DFT results

MgNiF5 [P2_1/c] by r2SCAN+U => C44 38.7 GPa, C55 38.2 GPa, C66 85.5 GPa, C15 3.5 GPa, C25 5.6 GPa, C35 -10.1 GPa
TiNbAl6 [P4/mmm] by DFT-r2SCAN => average volume per atom 15.7 Å^3/atom